DFT results

formula	space group	case	functional	remark	result	experimental value
Ni2SiP3	Pm	-	DFT-LDA	-	density 4.98 g/cm³; states at Fermi level 0.19 per eV per atom	-
HoPd2Si2	I4/mmm	-	DFT (r2SCAN)	-	density 8.57 g/cm³; energy above competing phases -76 meV/atom; states at Fermi level 0.43 per eV per atom	-
InGaSb2	P4/mmm	-	DFT (PBE)	without LO-TO splitting	highest zone-center phonon 147 cm⁻¹	-
Pa2TiO6	C2/c	-	DFT (r2SCAN)	-	mean voltage with Li down to 0.05 V 0.23 V; capacity for Li down to 0.05 V 501 mAh/g; change of volume with Li down to 0.05 V 78 %	-
Ti2CN	Fd-3m	-	DFT (r2SCAN)	-	magnetic moment 0.00 μB per atom	-
K2MgCdBr6	Pmn21	gap: G0W0, wavelength: 589, thickness: 500	r²SCAN with independent particles and G0W0's gap, at long wavelengths	-	long-wave refractive index by independent particles 1.74; long-wave birefringence by independent particles 0.004	-
Cs2LiBiO4	I-4	-	DFT (r2SCAN)	-	highest vibration at Γ, without the longitudinal shift 633 cm⁻¹; frequency of the strongest Raman line 633 cm⁻¹; scattering efficiency of the strongest Raman line above 50 cm⁻¹ 933.9 10⁻⁹ per cm and steradian; scattering efficiency of all the Raman lines above 50 cm⁻¹, longitudinal ones aside 1637.4 10⁻⁹ per cm and steradian; share of the strongest Raman line in the area of all above 50 cm⁻¹, longitudinal ones aside 57 %	-
Co9S8	Fm-3m	-	PBEsol+DMFT at 600 K with a fixed double counting, paramagnetic	-	paramagnet's gap by DMFT 0.0 eV; mass enhancement by DMFT 1.4; electronic heat capacity coefficient γ by DMFT, per formula unit 18.0 mJ/(mol K²); largest instantaneous local moment along one axis by DMFT 1.45 μB; paramagnet's largest lasting local moment along one axis by DMFT 0.1 μB	band gap 0 eV (metallic, no gap)
Zr2GaSb3	P-4m2	-	phonons alone in r²SCAN, at 300 K	-	mean free path of electrons at 300 K 8.2 nm	-
EuBeSbH	P4/nmm	-	DFT (PBE)	-	density 6.53 g/cm³; energy above competing phases 71 meV/atom; cohesive energy 3.11 eV/atom; states at Fermi level 0.22 per eV per atom	-
K2NaGaH6	Fm-3m	-	hybrid DFT (HSE06)	-	computed band gap 2.02 eV	-
okayamalite (Ca2SiB2O7)	-	-	DFT (r2SCAN)	-	magnetic moment 0.00 μB per atom	-
Mn(PO4)F	P-1	-	r²SCAN+U	-	magnetic moment 0.43 μB per atom	-
NOCl	Pnma	-	r²SCAN+D4	-	density 1.79 g/cm³; energy above competing phases 117 meV/atom	-
Li2LaSiN3	C2/m	-	DFT (r2SCAN)	-	density 4.10 g/cm³; energy above competing phases 128 meV/atom; cohesive energy 4.87 eV/atom	-
AlB3N4	P-43m	-	PBE0@PBE	-	computed smallest direct gap 5.633 eV	-